First-principles data

When Ag2 O5 Se2 Sr3 Y2 (I4/mmm) is calculated with SevenNet-l3i5 (machine-learned potential), the cell volume V (Z = 2) is 543.2 Å³.
When Fe2 Ni1 Pd1 (P4/mmm) is calculated with SevenNet-0 (machine-learned potential), the unit-cell volume is 49.44 Å³ and the number of formula units Z is 1.
We ran PBEsol on Co1 V1 (Pm-3m) and found that its cell volume is 23.34 Å³ and its number of formula units Z is 1.
We ran r²SCAN on Bi3 Br1 O4 (P4/mmm) and found that its unit cell volume (Z = 1) is 145.8 Å³ and its volume per atom is 18.22 Å³.
We ran r²SCANh on Bi8Ir7O29(BO3) (P1) and found that its conventional cell volume (Z = 1) is 604.8 Å³.
We ran r²SCAN on Rh3 Ti2 Zn1 (P4/mmm) and found that its unit cell volume is 85.62 Å³ and its number of atoms in the cell is 6.
We ran PET-OMat-S (machine-learned potential) on Br2 Cl4 K2 S1 (I4/mmm) and found that its volume of the conventional unit cell (Z = 2) is 527.1 Å³.
When Cu2 La1 Lu1 O2 S2 (P4mm) is calculated with r²SCAN+D3(BJ)-ATM, the cell volume V is 124.2 Å³ and the number of formula units Z is 1.
We ran HSE06 on B1 Rh2 (Pnnm) and found that its conventional cell volume (Z = 2) is 70.25 Å³.
We ran r²SCAN+rVV10 on Na3IrBr6 (P21/c) and found that its conventional cell volume (Z = 2) is 513.0 Å³.
We ran SevenNet-l3i5 (machine-learned potential) on Ba2 O1 S1 (Pnnm) and found that its cell volume is 225.0 Å³ and its number of formula units Z is 2.
We ran SevenNet-l3i5+D3(BJ) (machine-learned potential) on F1 In1 Se1 (C2/m) and found that its unit cell volume is 253.0 Å³ and its number of formula units Z is 4.
We ran PET-OMAD-S+D3(BJ) (machine-learned potential) on Al2 As2 In1 Sb1 (Imm2) and found that its conventional cell volume is 307.8 Å³ and its number of formula units Z is 2.
We ran r²SCAN+U on Cr2 O12 Ru1 Sr6 (P-1) and found that its cell volume is 278.9 Å³ and its number of formula units Z is 1.
When Hf1 N2 V1 (I41/amd) is calculated with SOGGA (remark: not the ground state), the cell volume is 160.3 Å³ and the number of formula units Z is 4.
When Al1 As1 In3 Sb3 (R3m) is calculated with PBEsol, the volume of the unit cell (hexagonal axes) is 756.9 Å³, the number of atoms in the cell is 24 and the volume per atom is 31.54 Å³.
We ran r²SCAN+rVV10+SOC on Ag1 Cl6 Cs1 Fr1 Ga1 (F-43m) and found that its unit cell volume is 1068 Å³, its number of formula units Z is 4 and its volume per atom is 26.69 Å³.
When Co3Pt (I4/mmm) is calculated with r²SCAN, the volume of the unit cell (8 atoms) is 97.20 Å³ and the volume per atom is 12.15 Å³.
When tetragonal Ba2CoSi2O7 is calculated with PBE+U, the unit-cell volume is 375.6 Å³, the number of atoms in the cell is 24 and the volume per atom is 15.65 Å³.
When As1 Ga5 Sb4 (Cm) is calculated with PET-MAD-S 1.6+D3(BJ) (machine-learned potential), the cell volume is 542.7 Å³ and the number of formula units Z is 2.
When Se5 Sn3 Te1 (R3) is calculated with r²SCAN+rVV10, the volume of the conventional unit cell (hexagonal axes, 27 atoms) is 741.5 Å³ and the volume per atom is 27.46 Å³.
We ran LDA on rock-salt PbTe (Fm-3m) and found that its unit cell volume (Z = 4) is 259.6 Å³ and its volume per atom is 32.45 Å³.
When Cr3Si-type V3Ni is calculated with PBEsol, the cell volume is 97.93 Å³ and the number of formula units Z is 2.
We ran r²SCAN+rVV10 on Cu (Fm-3m) and found that its unit-cell volume is 45.42 Å³ and its number of atoms in the cell is 4.
We ran r²SCAN on Mo2 Ni1 Ru1 (Pmm2) and found that its unit cell volume is 55.19 Å³ and its number of formula units Z is 1.
We ran r²SCAN on Ba3 Bi1 O6 (P21/c) and found that its volume of the conventional unit cell is 367.8 Å³ and its number of atoms in the cell is 20.
We ran r²SCAN+rVV10 on Fe2 S5 Sb1 Sc1 (P21/m) and found that its volume of the conventional unit cell (Z = 2) is 385.7 Å³.
When MgZrCuAg (F-43m) is calculated with EAM (force field), the unit-cell volume is 290.5 Å³ and the number of formula units Z is 4.
When LaPO4 (I41/amd) is calculated with PET-OMAD-S (machine-learned potential), the conventional cell volume is 333.4 Å³, the number of atoms in the cell is 24 and the volume per atom is 13.89 Å³.
When MnFe2Co9 (P4/mmm) is calculated with MEAM (force field), the unit cell volume (Z = 1) is 135.3 Å³.
We ran PBE on Au3 Y1 (Pmmn) and found that its unit-cell volume is 161.8 Å³ and its number of formula units Z is 2.
We ran MS0 on Ca3 Se1 Te2 (P-3m1) and found that its conventional cell volume is 185.0 Å³, its number of formula units Z is 1 and its volume per atom is 30.84 Å³.